Calculated properties

At the WC+SOC level, CdPt2Sc (space group No. 123) (P = 20 GPa) shows a density of states N(E) averaged over approximately E_F ± 0.2 eV of 0.240 states/eV per atom and a mean magnitude of the group velocity on the Fermi surface of 8.079 10⁵ m/s. According to r2SCAN, W3Ag2Ni (space group P4/mmm) has a density of states N(E) averaged over approximately E_F ± 0.2 eV of 0.775 states/eV per atom, a VRH shear modulus G of 64.00 GPa, a Young's modulus (Voigt–Reuss–Hill average) of 175.3 GPa, a C11 of 446.6 GPa, a C12 of 114.7 GPa and a C13 of 154.0 GPa. At the HSE06 level, Pt6Ba2GeAs (space group No. 166) shows a density of states N(E) averaged over approximately E_F ± 0.2 eV of 0.346 states/eV per atom. According to PBEsol, Fe2Mn (space group No. 63) (biaxially strained by +2.4% in the (100) plane) has a density of states N(E) averaged over approximately E_F ± 0.2 eV of 1.249 states/eV per atom, a strain energy per atom of 22.38 meV per atom and a mean in-plane stress σ_∥ (positive = tensile) of 14.43 GPa. According to HSE06, InNb4C2Se (space group No. 187) has a density of states N(E) averaged over approximately E_F ± 0.2 eV of 0.315 states/eV per atom. At the LDA level, CrTa8 (space group No. 139) shows a density of states N(E) averaged over approximately E_F ± 0.2 eV of 1.207 states/eV per atom. At the HSE12 level, Mo5AlTi (space group No. 42) (P = 1.5 GPa) shows a density of states N(E) averaged over approximately E_F ± 0.2 eV of 0.462 states/eV per atom. According to WC, Mg3Sc2Os (space group P4/mmm) has a density of states N(E) averaged over approximately E_F ± 0.2 eV of 0.420 states/eV per atom. At the BEEF-vdW level, CuPt5P (space group No. 123) (ε_[100] = +2.4%, uniaxial) shows a density of states N(E) averaged over approximately E_F ± 0.2 eV of 0.822 states/eV per atom, a strain energy per atom of 3.129 meV per atom and a tension-positive uniaxial stress of 2.831 GPa. At the HSEsol level, FeSi2 (space group Fm-3m) (+1% biaxial strain in the (111) plane) shows a density of states N(E) averaged over approximately E_F ± 0.2 eV of 0.638 states/eV per atom, a mean magnitude of the group velocity on the Fermi surface of 5.527 10⁵ m/s, a strain energy per atom of 0.822 meV per atom and a mean in-plane stress σ_∥ (positive = tensile) of 1.351 GPa. At the PBEsol level, GaHgGd (space group No. 194) (ε_[1-100] = -1%, uniaxial) shows a density of states N(E) averaged over approximately E_F ± 0.2 eV of 0.590 states/eV per atom, a spin polarization near the Fermi level of -18.29 %, a largest local magnetic moment (spin contribution) of 6.889 Bohr magnetons, a strain energy per atom of 0.995 meV per atom and a tension-positive uniaxial stress of -1.239 GPa. According to rMGGAC, Ba2Sb (space group I4/mmm) (remark: doubtful) has a density of states N(E) averaged over approximately E_F ± 0.2 eV of 0.402 states/eV per atom. At the HSE06 level, Pd5Co (space group No. 38) shows a density of states N(E) averaged over approximately E_F ± 0.2 eV of 0.459 states/eV per atom, a spin polarization near the Fermi level of -56.03 % and a largest local magnetic moment (spin contribution) of 2.531 Bohr magnetons. According to rev-vdW-DF2, Al4Cu (space group No. 166) (constrained to the AgAl4 lattice) has a density of states N(E) averaged over approximately E_F ± 0.2 eV of 0.415 states/eV per atom. At the r2SCAN+SOC level, Pt3Ag2La (space group No. 65) shows a density of states N(E) averaged over approximately E_F ± 0.2 eV of 0.415 states/eV per atom. At the r2SCAN level, AlPd2Ta (space group No. 123) (biaxially strained by +1% in the (001) plane) shows a density of states N(E) averaged over approximately E_F ± 0.2 eV of 0.591 states/eV per atom, a mean magnitude of the group velocity on the Fermi surface of 5.579 10⁵ m/s, a strain energy per atom of 1.992 meV per atom and a mean in-plane stress σ_∥ (positive = tensile) of 1.984 GPa. According to PBEsol, RuMn3Hf2 (space group No. 166) has a density of states N(E) averaged over approximately E_F ± 0.2 eV of 1.212 states/eV per atom, a spin polarization near the Fermi level of 11.17 %, a largest local magnetic moment (spin contribution) of 0.840 Bohr magnetons, a magnetocrystalline anisotropy energy (positive for an easy axis) of -0.110 meV per atom, a MAE density (easy axis if positive) of -1.248 MJ/m³ and a μ_orb of the most magnetic element of 0.010 Bohr magnetons. According to PBEsol, the (010) facet of MnZrGe (space group No. 62) (7.4-Å-thick slab) has a density of states N(E) averaged over approximately E_F ± 0.2 eV of 0.863 states/eV per atom, a spin polarization near the Fermi level of -0.96 % and a largest local magnetic moment (spin contribution) of 3.133 Bohr magnetons. According to HISS, Ga2CuAg (space group No. 139) has a density of states N(E) averaged over approximately E_F ± 0.2 eV of 0.255 states/eV per atom and a mean magnitude of the group velocity on the Fermi surface of 13.19 10⁵ m/s. At the PBEsol level, RhTi2 (space group No. 227) shows a density of states N(E) averaged over approximately E_F ± 0.2 eV of 1.788 states/eV per atom. At the PBEsol level, Ba2Al7Sn (space group P-4m2) (on the lattice of Ba2Al7Ge) shows a density of states N(E) averaged over approximately E_F ± 0.2 eV of 0.252 states/eV per atom. According to HSE06, the (001) surface of CuIn4 (space group P4/nbm) (11.5 Å film) has a density of states N(E) averaged over approximately E_F ± 0.2 eV of 0.421 states/eV per atom. At the HSE06 level, SrRuO3 (space group P63mc) (at 15 GPa) shows a density of states N(E) averaged over approximately E_F ± 0.2 eV of 0.479 states/eV per atom. At the rSCAN level, Ta3B4 (space group No. 71) shows a density of states N(E) averaged over approximately E_F ± 0.2 eV of 0.251 states/eV per atom. According to rVV10, GaSb3Se4Te2 (space group No. 160) has a density of states N(E) averaged over approximately E_F ± 0.2 eV of 0.116 states/eV per atom. At the HSE06 level, Cu3Li4 (space group No. 139) shows a density of states N(E) averaged over approximately E_F ± 0.2 eV of 0.313 states/eV per atom. At the PBEsol level, ZrNb2VSi4 (space group No. 47) (P = 12 GPa) shows a density of states N(E) averaged over approximately E_F ± 0.2 eV of 0.548 states/eV per atom. According to r2SCAN, Ti3Nb3Pb2 (space group R32) has a density of states N(E) averaged over approximately E_F ± 0.2 eV of 1.174 states/eV per atom, a spin polarization near the Fermi level of 7.47 % and a largest local magnetic moment (spin contribution) of 0.451 Bohr magnetons. According to MS0, Ni2SrSi2 (space group No. 139) (biaxially strained by -1.2% in the (001) plane) has a density of states N(E) averaged over approximately E_F ± 0.2 eV of 0.559 states/eV per atom, a strain energy per atom of 2.329 meV per atom and a mean in-plane stress σ_∥ (positive = tensile) of -1.972 GPa. At the WC level, VB2 (space group No. 166) shows a density of states N(E) averaged over approximately E_F ± 0.2 eV of 0.199 states/eV per atom. According to OFR2, the (001) facet of Ga2Ti (space group No. 141) (6.0-Å-thick slab) (remark: doubtful) has a density of states N(E) averaged over approximately E_F ± 0.2 eV of 0.487 states/eV per atom. According to r2SCAN+SOC, the (010) facet of Y6P5As (space group No. 12) (17.9-Å-thick slab) has a density of states N(E) averaged over approximately E_F ± 0.2 eV of 0.138 states/eV per atom.